Computed values

Calculations on N on Se's site in Cs2CdSn3Se8 (P212121) (site 4a at 0.02 0.11 0.74) with r²SCAN+rVV10 with HSE06 band edges (remark: further charges may be stable) yield a PL band width W(300 K) for electron capture by the 0 state of 0.39 eV.
Calculations on molybdenum on the vanadium site in CaZrV2O8 (I-4m2) (site 2b at 0 0 0.5) with r²SCAN with HSE06 band edges (remark: further charges may be stable) yield a spectral width of the emission at T = 300 K (h⁺ capture, initial q = 0) of 0.72 eV.
Calculations on Sb on La's site in La3SbS6 (Cmc21) (site 8b at 0.19 0.4 0.08) with r²SCAN+rVV10 with HSE06 band edges (remark: further charges may be stable) yield a PL band width W(300 K) for electron capture by the +1 state of 0.36 eV.
Calculations on an oxygen-site vacancy in Mo2O4(P2O7) (Pnma) (site 4c at 0.05 0.25 0.08) with r²SCAN with HSE06 band edges (remark: further charges may be stable) yield a PL band width W(300 K) for electron capture by the +2 state of 0.62 eV.
Calculations on magnesium on the yttrium site in YAlO3 perovskite with r²SCAN with HSE06 band edges yield a PL band width W(300 K) for electron capture by the 0 state of 0.73 eV.